At the r2SCAN level, Mg3IrGa3 (C2/m) shows an elastic stiffness constant C44 of 28.8 GPa, an elastic stiffness constant C55 of 41.6 GPa, an elastic stiffness constant C66 of 28.7 GPa, an elastic stiffness constant C15 of -1.1 GPa, an elastic stiffness constant C25 of 5.8 GPa and an elastic stiffness constant C35 of -0.4 GPa.
According to r2SCAN, Ta5Si (Cmmm, orthorhombic) has an elastic stiffness constant C11 of 291 GPa, an elastic stiffness constant C12 of 141 GPa, an elastic stiffness constant C13 of 171 GPa, an elastic stiffness constant C22 of 320 GPa, an elastic stiffness constant C23 of 172 GPa and an elastic stiffness constant C33 of 271 GPa.
According to r2SCAN, SrPd2Zn2 (I4/mmm) has an elastic stiffness constant C11 of 118 GPa, an elastic stiffness constant C12 of 45.2 GPa, an elastic stiffness constant C13 of 65.0 GPa, an elastic stiffness constant C33 of 140 GPa, an elastic stiffness constant C44 of 28.8 GPa and an elastic stiffness constant C66 of 26.5 GPa.
At the r2SCAN+rVV10 level, SrP2S6 (C2/c, monoclinic) (remark: elastically unstable) shows an elastic stiffness constant C46 of 2.7 GPa.
At the r2SCAN+U level, Mn3Cr2V(PO4)6 (P1, triclinic) shows an elastic stiffness constant C11 of 194 GPa, an elastic stiffness constant C12 of 106 GPa, an elastic stiffness constant C13 of 111 GPa, an elastic stiffness constant C22 of 226 GPa, an elastic stiffness constant C23 of 110 GPa and an elastic stiffness constant C33 of 227 GPa.
At the r2SCAN level, Ni2GaGe3 (C2221) shows an elastic stiffness constant C11 of 235 GPa, an elastic stiffness constant C12 of 74.5 GPa, an elastic stiffness constant C13 of 83.7 GPa, an elastic stiffness constant C22 of 213 GPa, an elastic stiffness constant C23 of 73.9 GPa and an elastic stiffness constant C33 of 235 GPa.
According to r2SCAN, CaCu5-type YCu5 has an elastic stiffness constant C11 of 177 GPa, an elastic stiffness constant C12 of 90.9 GPa, an elastic stiffness constant C13 of 92.1 GPa, an elastic stiffness constant C33 of 214 GPa and an elastic stiffness constant C44 of 48.8 GPa.
At the r2SCAN level, Ba4Si23 (Pm-3n, cubic) shows an elastic stiffness constant C11 of 148 GPa, an elastic stiffness constant C12 of 48.0 GPa and an elastic stiffness constant C44 of 39.6 GPa.